Calculated properties

Formula, Space group, Method, Remark, Result
Sc2Co3Ir3B4, P6/mmm, CHGNet 0.3.0 (machine-learned potential), -, cell volume V (Z = 1) 140.5 Å³
InGaAsSb, P3m1, GAM, -, cell volume V 125.2 Å³; number of formula units Z 1; volume per atom 31.31 Å³
CaRh2In3, Cmcm, r²SCAN, -, cell volume V 506.9 Å³; number of atoms in the cell 24
LaAl3C3, P63/mmc, r²SCAN, -, cell volume V (Z = 2) 188.2 Å³
Hf4Ni4BiSb3, P21/m, r²SCAN+rVV10, -, cell volume V 502.1 Å³; number of atoms in the cell 24
WMoO6, Pmc21, r²SCAN+rVV10, -, cell volume V (16 atoms) 196.6 Å³
Cd3Hg5O8, P1, rev-vdW-DF2, -, cell volume V (16 atoms) 240.0 Å³
WSn2TaS8, P3m1, LDA, -, cell volume V 229.8 Å³; number of atoms in the cell 12; volume per atom 19.15 Å³
LiPdF3, R3c, BEEF-vdW, -, "cell volume V (hexagonal axes, 30 atoms) 389.1 Å³"
Cu (copper), -, r²SCAN+D3(BJ)-ATM, -, cell volume V (4 atoms) 45.20 Å³; volume per atom 11.30 Å³
NbSnSSe3, P3m1, r²SCAN+rVV10, -, cell volume V 277.7 Å³; number of atoms in the cell 12; volume per atom 23.14 Å³
ScAu2FeO4, P-3m1, MACE-MPA-0 (machine-learned potential), not the ground state, cell volume V 109.0 Å³; number of formula units Z 1
EuPtAlGa2, Imm2, MACE-MPA-0 (machine-learned potential), -, cell volume V 201.8 Å³; number of formula units Z 2
PdCd4Au2, P-4m2, r²SCAN, -, cell volume V (Z = 1) 140.2 Å³
Li2AgBiBr6, R3, PET-MAD-S 1.6+D3(BJ) (machine-learned potential), -, cell volume V (hexagonal axes) 796.4 Å³; number of formula units Z 3
Al7As3Bi4, R3m, r²SCAN, -, "cell volume V (hexagonal axes, Z = 3) 1173 Å³"
Ta2Sn, I4/mmm, PET-MAD-S 1.6 (machine-learned potential), -, cell volume V 114.4 Å³; number of atoms in the cell 6
KLiNb2O6, C2, r²SCAN, -, cell volume V (20 atoms) 277.3 Å³
PtInGa, F-43m, PET-OMat-S (machine-learned potential), -, cell volume V (12 atoms) 246.9 Å³
CuMo8, I4/mmm, r²SCAN, -, cell volume V 275.2 Å³; number of atoms in the cell 18; volume per atom 15.29 Å³
Zr2VSSe5, P3m1, rev-vdW-DF2, -, cell volume V (9 atoms) 205.0 Å³; volume per atom 22.78 Å³
CsLaRh4As4, P4/mmm, r²SCAN, -, cell volume V 216.6 Å³; number of formula units Z 1
Sc6N3SO2, C2/m, PBEsol, -, cell volume V (Z = 2) 287.6 Å³
Fe3SnSi, Pmm2, r²SCAN, -, cell volume V (Z = 16) 1274 Å³
La2ScSi2, Immm, PBEsol, -, cell volume V 245.8 Å³; number of atoms in the cell 10
HgZnSi2P4, I-4, PET-MAD-S 1.6+D3(BJ) (machine-learned potential), -, cell volume V 314.9 Å³; number of formula units Z 2
Pb4Zr9N6, R-3m, r²SCAN, -, cell volume V (hexagonal axes) 965.6 Å³; number of formula units Z 3; volume per atom 16.94 Å³
NaLiGa8, C2/m, PBEsol, -, cell volume V 380.0 Å³; number of atoms in the cell 20; volume per atom 19.00 Å³
KSmS2, R-3m, r²SCAN, -, "cell volume V (hexagonal axes, Z = 3) 328.0 Å³; volume per atom 27.33 Å³"
ZrVC2, P4/mmm, LDA, -, cell volume V (Z = 1) 42.66 Å³
EuHf2N3, P-3m1, r²SCAN, -, cell volume V (6 atoms) 77.82 Å³
Gd2AuAs4, P-4m2, SevenNet-0 (machine-learned potential), -, cell volume V (Z = 1) 155.8 Å³